## Ba2HfS5Zn (Cmc2_1)
r2SCAN+rVV10 results
principal EFG component Vzz at the Zn site: 8.37 ×10²¹ V/m²
electric field gradient asymmetry η at the zinc nucleus: 0.35
Zn quadrupolar coupling constant CQ (absolute value): 24.7 MHz
highest-frequency Zn NQR line: 7.24 MHz
principal EFG component Vzz at the Hf site: -17.1 ×10²¹ V/m²
electric field gradient asymmetry η at the hafnium nucleus: 0.58

## Br2I4Rb2Ti (C2/m)
r2SCAN+rVV10 results
energy above the convex hull: 22 meV atom⁻¹
cohesive energy (E_coh): 3.09 eV per atom
ρ: 4.48 g/cc
DFT+SOC formation energy: -1.377 eV per atom

## Ag2AuY3 (P4/mmm)
r²SCAN results
optical dielectric constant (real part, 633 nm): -4.0
absorptive part ε2 of the complex permittivity for 633 nm light: 5.9

## NiOBr (Pmmn), on the lattice of TiOBr
BEEF-vdW results
magnetic moment: 0.29 Bohr magnetons per atom

## LaN2Ti (P4/nmm), double counting: following, kelvin: 600
PBEsol+DMFT at 600 K results
spectral weight on magnetic ions normalised to the total at the poorer edge of the DMFT energy gap, assigned 0 if there is no gap or a broad band sets it: 0.00 %

## 2H-LiNbSe2
r²SCAN results
m* of holes parallel to the (001) plane: 0.64 m₀
c-axis hole effective mass: 0.73 m₀

## GeTi5 (P-62m)
r²SCAN results
remark: metallic, and in good metals electrons carry most of the heat
K/G: 2.21
longitudinal speed of sound: 6.14 km s⁻¹
transverse sound velocity: 3.26 km s⁻¹
average sound velocity: 3.64 km s⁻¹
Debye temperature (ΘD): 426 K
minimum lattice thermal conductivity: 1.1 W/m·K

## Bi2O3 (Pbcn), n-type conduction
r2SCAN+SOC results
maximum PF/τ at 300 K: 3.6 ×10¹⁰ W/(m K² s)
maximum PF/τ at 600 K: 9.5 ×10¹⁰ W/(m K² s)
maximum PF/τ at 900 K: 16 ×10¹⁰ W/(m K² s)

## AuIrS2 (P6_3/mmc)
r²SCAN results
electron Fröhlich parameter αe: 0.048
electron polaron stabilization energy: 0.62 meV
electron polaron mass: 0.41 m₀
hole polaron coupling constant (Froehlich alpha): 0.065
polaron binding energy for holes: 0.82 meV
polaron-renormalized hole effective mass: 0.64 m₀

## BS3Tl (P2_1/c), n-type conduction
HSE06+SOC results
S (300 K, doping 1e+18 cm⁻³): -510 μV/K
S (300 K, doping 1e+19 cm⁻³): -315 μV/K
S (300 K, doping 1e+20 cm⁻³): -144 μV/K
S (300 K, doping 1e+21 cm⁻³): -54 μV/K

## C14H10ClN3O3S (P-1)
r2SCAN+rVV10 results
C–S nearest-neighbor distance: 1.68 Å
C–Cl nearest-neighbor distance: 1.73 Å

## STi (P-6m2)
LDA results
density of electronic states g(E) within roughly 0.2 eV on either side of the Fermi level: 0.195 states/eV per atom
⟨vF⟩: 2.243 10⁵ m/s

## Cr2NiIr3 (P-62m)
r²SCAN results
shear modulus G: 138 GPa
elastic modulus: 350 GPa

## AgInSeS (I212121)
r2SCAN+SOC results
remark: The undoped crystal's own electrons and holes change the coefficient by 10 μV/K or more up to 10¹⁸ per cm³ at 600 K and up to 10¹⁹ at 900 K, and the second set's often at heavier doping and lower temperature too. Those values, of which some even have their sign reversed, hang on the gap, and on giving electrons and holes the same relaxation time. r2SCAN usually makes a gap too narrow. HSE06 gives these bands a gap of 1.23 eV
600 K intrinsic carrier concentration: 3.1e+16 cm⁻³
900 K intrinsic carrier concentration: 5.9e+17 cm⁻³

## Al4Pt2RhRu (P4mm), Au incorporated on the Ru sublattice, site fraction 1/4
optB88-vdW results
density of electronic states g(E) within roughly 0.4 eV on either side of the Fermi level: 0.349 states/eV per atom

## Ga2SeI4 (I4/mmm)
PBEsol results
min. optical phonon freq. at Γ (imag. as negative): 23.35 cm-1